## ZnIn6Sb2 [P-62m]
r2SCAN+rVV10 results
free-carrier plasma frequency: 5.26 eV
Fermi-surface rms average of v_F: 7.56 ×10⁵ m/s
ρ_0λ product: 14.4 ×10⁻¹⁶ Ω m²
ω_p,min: 4.92 eV
largest principal value of ω_p: 5.42 eV
best-axis ρλ: 13.6 ×10⁻¹⁶ Ω m²

## Li2Cu2NpTe4 [C2/m, #12]
r2SCAN+rVV10 results
free-carrier plasma frequency: 2.18 eV
Fermi-surface rms average of v_F: 3.98 ×10⁵ m/s
ρ_0λ product: 43.5 ×10⁻¹⁶ Ω m²
ω_p,min: 1.04 eV
largest principal value of ω_p: 3.20 eV
best-axis ρλ: 22.5 ×10⁻¹⁶ Ω m²

## Ca2PdZn [P4/mmm, #123]
r2SCAN results
free-carrier plasma frequency: 5.82 eV
Fermi-surface rms average of v_F: 6.82 ×10⁵ m/s
ρ_0λ product: 10.8 ×10⁻¹⁶ Ω m²
ω_p,min: 4.85 eV
largest principal value of ω_p: 6.26 eV
best-axis ρλ: 9.87 ×10⁻¹⁶ Ω m²

## Hf2Ir3Si [R-3m, #166]
r2SCAN results
free-carrier plasma frequency: 4.54 eV
Fermi-surface rms average of v_F: 5.35 ×10⁵ m/s
ρ_0λ product: 13.3 ×10⁻¹⁶ Ω m²
ω_p,min: 3.86 eV
largest principal value of ω_p: 5.65 eV
best-axis ρλ: 9.19 ×10⁻¹⁶ Ω m²

## Nb9Pt4Ge [I4/mcm, #140]
r2SCAN results
free-carrier plasma frequency: 2.24 eV
Fermi-surface rms average of v_F: 2.00 ×10⁵ m/s
ρ_0λ product: 21.8 ×10⁻¹⁶ Ω m²
ω_p,min: 2.00 eV
largest principal value of ω_p: 2.66 eV
best-axis ρλ: 16.7 ×10⁻¹⁶ Ω m²

## Ti2Mo3Si4 [Pnma, #62]
r2SCAN results
free-carrier plasma frequency: 2.27 eV
Fermi-surface rms average of v_F: 2.24 ×10⁵ m/s
ρ_0λ product: 23.0 ×10⁻¹⁶ Ω m²
ω_p,min: 1.84 eV
largest principal value of ω_p: 2.75 eV
best-axis ρλ: 15.6 ×10⁻¹⁶ Ω m²

## Pd5Cu4Ag [P4/mmm, #123]
r2SCAN results
free-carrier plasma frequency: 5.35 eV
Fermi-surface rms average of v_F: 5.21 ×10⁵ m/s
ρ_0λ product: 11.7 ×10⁻¹⁶ Ω m²
ω_p,min: 4.57 eV
largest principal value of ω_p: 5.70 eV
best-axis ρλ: 10.2 ×10⁻¹⁶ Ω m²

## La2PdPt3Si4 [P-4m2, #115]
r2SCAN results
free-carrier plasma frequency: 4.36 eV
Fermi-surface rms average of v_F: 5.17 ×10⁵ m/s
ρ_0λ product: 14.2 ×10⁻¹⁶ Ω m²
ω_p,min: 2.36 eV
largest principal value of ω_p: 5.08 eV
best-axis ρλ: 10.7 ×10⁻¹⁶ Ω m²

## EuCu [Pnma]
r2SCAN results
free-carrier plasma frequency: 3.01 eV
Fermi-surface rms average of v_F: 3.77 ×10⁵ m/s
ρ_0λ product: 22.2 ×10⁻¹⁶ Ω m²
ω_p,min: 2.65 eV
largest principal value of ω_p: 3.57 eV
best-axis ρλ: 15.8 ×10⁻¹⁶ Ω m²

## ScAu2Zn2 [I4/mmm, #139]
r2SCAN results
free-carrier plasma frequency: 6.31 eV
Fermi-surface rms average of v_F: 8.52 ×10⁵ m/s
ρ_0λ product: 11.1 ×10⁻¹⁶ Ω m²
ω_p,min: 5.08 eV
largest principal value of ω_p: 6.85 eV
best-axis ρλ: 9.51 ×10⁻¹⁶ Ω m²

## TaVRh [P4mm, #99]
r2SCAN results
free-carrier plasma frequency: 4.14 eV
Fermi-surface rms average of v_F: 3.90 ×10⁵ m/s
ρ_0λ product: 12.5 ×10⁻¹⁶ Ω m²
ω_p,min: 2.05 eV
largest principal value of ω_p: 4.86 eV
best-axis ρλ: 9.02 ×10⁻¹⁶ Ω m²

## BaCaAg [Pmm2]
r2SCAN results
free-carrier plasma frequency: 2.50 eV
Fermi-surface rms average of v_F: 3.67 ×10⁵ m/s
ρ_0λ product: 31.4 ×10⁻¹⁶ Ω m²
ω_p,min: 2.33 eV
largest principal value of ω_p: 2.67 eV
best-axis ρλ: 28.6 ×10⁻¹⁶ Ω m²

## cubic Laves phase NdMg2
r2SCAN results
free-carrier plasma frequency: 3.50 eV
Fermi-surface rms average of v_F: 3.63 ×10⁵ m/s
ρ_0λ product: 15.5 ×10⁻¹⁶ Ω m²

## Y2Sc4Si3O2 [I4/mmm, #139]
r2SCAN results
free-carrier plasma frequency: 2.07 eV
Fermi-surface rms average of v_F: 2.58 ×10⁵ m/s
ρ_0λ product: 32.6 ×10⁻¹⁶ Ω m²
ω_p,min: 1.24 eV
largest principal value of ω_p: 2.38 eV
best-axis ρλ: 24.8 ×10⁻¹⁶ Ω m²

## Sr4BiTe3 [Pm-3m, #221]
r2SCAN+rVV10 results
free-carrier plasma frequency: 2.06 eV
Fermi-surface rms average of v_F: 3.29 ×10⁵ m/s
ρ_0λ product: 40.1 ×10⁻¹⁶ Ω m²
current spin polarisation P: -8 %

## ordered NbW0.8Mo0.2 [P4/mmm, #123]
r2SCAN results
free-carrier plasma frequency: 7.69 eV
Fermi-surface rms average of v_F: 8.44 ×10⁵ m/s
ρ_0λ product: 7.41 ×10⁻¹⁶ Ω m²
ω_p,min: 7.04 eV
largest principal value of ω_p: 8.00 eV
best-axis ρλ: 6.84 ×10⁻¹⁶ Ω m²